First-principles data

VTa2NbSe8 (Pmmm) by GGA-PBEsol (remark: another spin order may be lower) => total spin moment per formula unit 1.10 μB
rhombohedral Mg$_4$CdS$_5$ (No. 160) by r2SCAN+rVV10 => magnetic moment 0.00 μB per formula unit
trigonal Cu$_{15}$Fe$_3$Sc$_{15}$GaAlTiO$_{38}$N (No. 143) by r2SCAN+U => total magnetic moment 0.00 μB/formula unit
cubic ScNiCuGa (No. 216) by r²SCAN => magnetic moment per formula unit 0.00 μB
tetragonal Ca$_2$LaSiN (No. 123) by r2SCAN+rVV10 => total magnetic moment 0.00 μB/formula unit
6R-tantalum diselenide by optB86b-vdW => magnetic moment 0.00 μB/formula unit
monoclinic barium zirconium borate (No. 11) by r²SCAN => total magnetic moment per formula unit 0.00 μB
rhombohedral aluminium carbide (No. 166) by r2SCAN+rVV10 => magnetic moment per formula unit 0.00 μB
cubic SrNi$_3$Sn$_4$O$_{12}$ (No. 204) by PBE+U (remark: another spin order may be lower) => magnetic moment 6.0 μB/formula unit
trigonal InMgTiCl$_6$ (No. 149) by TASK (remark: another spin order may be lower) => total spin moment per formula unit 1.00 μB
monoclinic manganese dichloride (No. 12) by vdW-DF-cx => magnetic moment per formula unit 0.00 μB
rhombohedral SmCuC₂N₄ (R3̄m) by r²SCAN (remark: 4f moments left out) => total magnetic moment per formula unit 0.00 μB
tetragonal Zn$_4$P$_2$S (No. 137) by r2SCAN+rVV10 => magnetic moment per formula unit 0.00 μB
chalcopyrite beryllium silicon nitride by r²SCAN => magnetic moment per formula unit 0.00 μB
cubic Cu$_4$PdO$_8$ (No. 216) by HSE (remark: another spin order may be lower) => net magnetic moment 6.00 μB per formula unit
Sr2Cu(BO3)2 (C2/m) by r²SCAN => total magnetic moment 0.00 μB per formula unit